Simulation summary

At the r²SCAN level, MnCo4Be in P4/nmm shows a total magnetic moment of 9.12 μB per formula unit. According to r2SCAN+rVV10, Na2Sr3US6 in C2/m has a total magnetic moment of 0.00 μB per formula unit. According to r²SCAN, ScNiH3 in Cmcm (remark: the magnetic order is undecided) has a total magnetic moment of 0.68 μB per formula unit. At the revPBE+D3 level, gadolinium orthoaluminate perovskite in Pnma (remark: in its own antiferromagnetic order) shows a total magnetic moment of 0.00 μB per formula unit. At the r²SCAN level, TiCo2In in Fm-3m (remark: doubtful; other calculations of this phase find no net moment) shows a total magnetic moment of 1.17 μB per formula unit. At the r²SCAN level, Lu2O2(O2) in C2/m shows a total magnetic moment of 0.00 μB per formula unit. According to r²SCAN, Re2Al3Si in P4mm has a total magnetic moment of 0.64 μB per formula unit. According to GGA-PBEsol, NdAuAl in P63/mmc (remark: another spin order may be lower) has a total magnetic moment of 3.39 μB per formula unit.